Q: What does HSE06 with independent particles, at long wavelengths give for Pb2FeOsO6 (I4mm, no. 107)?
A: The static-limit birefringence Δn(0) at the HSE06 independent-particle level is 0.014 and the HSE06 independent-particle refractive index in the long-wavelength limit is 2.52.